Computed values

When the (100) surface of Cd₅STe₄ in Imm2, #44 (6.7 Å thick film) is calculated with WC, the surface electron affinity is 3.84 eV.

We ran HSE on the (410) surface of AlVMoO₇ in Pnma, #62 (top layer O, then O and 2 O, from the bulk band edges) and found that its surface electron affinity is 5.17 eV.